According to LDA, C28H26N4S4 [P-1] (at 4.5 GPa) has a calculated minimum direct energy gap of 0.700 eV.
According to DSH, ordered Mg0.5Hg0.5S [C2/c] has a calculated minimum direct energy gap of 3.276 eV.
At the DD-PBE0 level, Ca2PN3 [Cmce] shows a calculated minimum direct energy gap of 4.174 eV and a median optical excitation energy of 9.462 eV.
According to HSE06, YGaAlAs3 [C2221] has a calculated minimum direct energy gap of 1.935 eV and a reciprocal of the direction-averaged inverse hole effective mass of 1.169 m_e.
According to PBE0, ZnMg2O3 [I4/mmm] (uniaxial ε_[110] = +2.4%, ε⊥ = 0) has a calculated minimum direct energy gap of 5.651 eV.
At the HISS level, a (010) slab of BaN3Cl [P21/m] (thickness t = 4.4 Å) shows a calculated minimum direct energy gap of 6.185 eV.
At the HISS level, ordered Sn0.5Ge2.5N4 [F-43m] ((001) in-plane biaxial strain of +1.6%, no out-of-plane cell relaxation) shows a calculated minimum direct energy gap of 3.519 eV.
At the DD-RSH-CAM level, BiMgKCl6 [P312] (under an applied pressure of 3 GPa) shows a calculated minimum direct energy gap of 6.286 eV and a median optical excitation energy of 11.45 eV.